DFT results

We ran r2SCAN+U on MgNiCoF6 in P-31c (at 600 K) and found that its lattice thermal conductivity along the a axis is 4.2 W m-1 K-1, its lattice thermal conductivity along the b axis is 4.2 W m-1 K-1 and its κ_lat (c axis) is 3.6 W m-1 K-1. When (SF6)(F2) in P-1 is calculated with r2SCAN+rVV10, the shear modulus G is 4 GPa and the Young's modulus E is 10 GPa. We ran r²SCAN on W4Ge3 in C2/m and found that its volume per atom is 15.3 Å³/atom. When YNiAl in Pnma is calculated with r²SCAN, the average Bader charge of Y is 1.54 e, the average Bader charge of Ni is -2.20 e and the average Bader charge of Al is 0.66 e. When n-type carriers in AgCuGa2Se4 in I-4 is calculated with r2SCAN with spin–orbit coupling (remark: The undoped crystal's own electrons and holes change the coefficient by 10 μV/K or more up to 10¹⁸ per cm³ at 900 K, and the second set's often at heavier doping and lower temperature too. Those values hang on the gap, and on giving electrons and holes the same relaxation time. r2SCAN usually makes a gap too narrow. HSE06 gives these bands a gap of 1.28 eV), the Seebeck coefficient at 900 K and a carrier concentration of 1e+18 cm⁻³ is -270 μV K⁻¹, the Seebeck coefficient at 900 K and a carrier concentration of 1e+19 cm⁻³ is -165 μV K⁻¹ and the Seebeck coefficient at 900 K and a carrier concentration of 1e+20 cm⁻³ is -64 μV K⁻¹. We ran r2SCAN with HSE06 band edges on a substitutional S impurity at the P site in IrPTe in Pbca and found that its no. of unpaired electrons for defect charge +1 is 0.00 and its no. of unpaired electrons for defect charge 0 is 1. When zinc selenide (ZnSe) in P4/nmm is calculated with r2SCAN+rVV10, the bulk modulus B is 27 GPa. As measured, ZnSe (F-43m) has a bulk modulus of 62.5 GPa. We ran SevenNet-0 (machine-learned potential) on Ba6Bi2SbBr3 in C2/m and found that its bulk modulus B is 39 GPa. When S on N's site in Ba3P6O6N8 in P-3 (site 6g at 0.02 0.33 0.4) is calculated with r2SCAN with HSE06 band edges, the no. of unpaired electrons for defect charge +1 is 0.00, the no. of unpaired electrons for defect charge -1 is 0.00, the no. of unpaired electrons for defect charge -2 is 1 and the no. of unpaired electrons for defect charge -3 is 0.00. We ran HSE on Hg2ZnSeTe2 in Imm2 and found that its calculated Eg is 0.35 eV. When rock-salt indium monoselenide (+1.5% isotropic strain within the (001) plane) is calculated with GGA-PBEsol, the average DOS within approximately ±0.2 eV of the Fermi level is 0.479 states/eV per atom and the average vF is 8.584 10⁵ m/s. We ran r²SCAN on Zr10Ge7 in P-31m and found that its temperature coefficient of resistivity at room temperature is 0.36 % per K, its 77 K resistivity is 9.7 μΩ·cm, its ρ_wire (8 nm, 300 K, best of three axes) is 41 μΩ·cm, its 300 K current-weighted mean free path of conduction electrons is 4.5 nm, its Drude momentum relaxation time at room temperature is 12 fs and its electronic heat conductivity λe at room temperature by the Wiedemann–Franz–Lorenz law is 11 W m-1 K-1. We ran HSE on NdMnAsO in P4/nmm (remark: 4f levels left out) and found that its calculated Eg (direct) is 1.75 eV. When a substitutional Ca impurity at the Dy site in Na3DyCl6 in P2_1/c (under the most favorable growth conditions for the defect) is calculated with r2SCAN+rVV10 with HSE06 band edges (remark: further charges may be stable), the ΔHf (EF = E_VBM + Eg/2) is -0.12 eV. We ran r2SCAN+rVV10 on Ni3N in P6322 (+1% uniaxial strain along [1-100]) and found that its calculated Eg is 0.00 eV. We ran r2SCAN+rVV10 on In2O3(110) (bixbyite structure) with a Hf(0001) overlayer (remark: the interface didn't stay intact) and found that its film–substrate separation is -0.45 angstrom. We ran GGA-PBEsol on RaPtCl6 in R-3m (+1.5% biaxial strain in the (0001) plane, other dimensions held) and found that its calculated Eg is 1.52 eV. When MnRh2S4 in Fd-3m is calculated with r²SCAN, the Mn-projected mean phonon frequency is 172 1/cm, the Rh-projected mean phonon frequency is 197 1/cm and the S-projected mean phonon frequency is 293 1/cm. When La3ScMg in C2/m is calculated with r²SCAN, the volume per atom is 31.8 Å³/atom. We ran r²SCAN on BaAg2Br8 in I422 (-1% [110] uniaxial strain) (remark: doubtful: it relaxed to a cell whose proportions differ from the given one's by over 8%) and found that its strain energy is 0.236 meV per atom and its applied uniaxial stress (σ > 0 for tension) is -0.232 GPa. When Ba6Ge2ON in Fm-3m is calculated with r2SCAN+rVV10, the real dielectric function ε1(633 nm) is 7.6 and the imaginary part of the dielectric constant at a wavelength of 633 nm is 7.1. When Zr8Fe2InGa5 in I4/mmm is calculated with r2SCAN+rVV10, the E_form is -0.39 eV atom⁻¹. We ran r²SCAN on KGa(SeO4)2 in C2/m and found that its maximum phonon frequency is 979 1/cm, its highest LO phonon frequency at Γ is 979 1/cm, its ⟨ωph⟩ is 390 1/cm, its first-moment Debye temperature is 749 K, its largest gap in the phonon spectrum is 231 1/cm and its zero-point energy (ZPE) is 72.6 meV per atom. When MgNiCo2O6 in P-1 is calculated with r2SCAN+U, the second-order elastic constant C44 is 70.7 GPa, the second-order elastic constant C55 is 88.2 GPa, the second-order elastic constant C66 is 64.8 GPa, the second-order elastic constant C14 is 18.0 GPa, the second-order elastic constant C15 is 5.3 GPa and the second-order elastic constant C16 is -3.7 GPa. We ran r2SCAN+U shifted to the HSE06 gap on Li3Ni2(CO3)4 in P1 and found that its long-wavelength index of refraction is 1.80, its electronic dielectric constant is 3.24, its index of refraction n for 589 nm light is 1.96, its optical birefringence (λ → ∞) is 0.561, its Δn(589 nm) is 0.949 and its photon energy hν at the 1 per micron onset of direct absorption is 1.65 eV. When Ba3LaRhO6 in R-3c is calculated with r²SCAN, the modulus of the oxygen nuclear quadrupole coupling e²Qq/h is 5.51 MHz and the highest nuclear quadrupole resonance frequency of oxygen is 1.64 MHz. We ran PBEsol+DMFT on Mn2CoPb in F-43m and found that its largest persistent d-electron local moment in the paramagnet is 3.670 Bohr magnetons and its largest instantaneous d-shell magnetic moment is 3.795 Bohr magnetons. When HfMo2 in Fd-3m is calculated with r²SCAN, the temperature coefficient of resistivity at room temperature is 0.37 % per K, the 77 K resistivity is 1.6 μΩ·cm, the ρ_wire (8 nm, 300 K, best of three axes) is 28 μΩ·cm, the 300 K current-weighted mean free path of conduction electrons is 11 nm, the Drude momentum relaxation time at room temperature is 15 fs and the electronic heat conductivity λe at room temperature by the Wiedemann–Franz–Lorenz law is 60 W m-1 K-1. When SrZnOSe in P6_3mc is calculated with HSE, the electronic dielectric constant is 4.59, the refractive index is 2.14, the birefringence is 0.213, the optical reflectivity at photon energies below Eg is 0.132 and the αel is 10.7 Å³ per formula unit. We ran r²SCAN on Sc2MgGa2 in P4/mbm and found that its temperature coefficient of resistivity at room temperature is 0.37 % per K, its 77 K resistivity is 6.0 μΩ·cm, its ρ_wire (8 nm, 300 K, best of three axes) is 37 μΩ·cm, its 300 K current-weighted mean free path of conduction electrons is 4.3 nm, its Drude momentum relaxation time at room temperature is 9.8 fs and its electronic heat conductivity λe at room temperature by the Wiedemann–Franz–Lorenz law is 18 W m-1 K-1. When Ca5Ga2N4 in Cmce is calculated with r²SCAN, the bulk modulus B is 75 GPa. We ran r²SCAN on a (10-13)-oriented Re2C surface in P6_3/mmc and found that its work function Φ is 4.98 eV.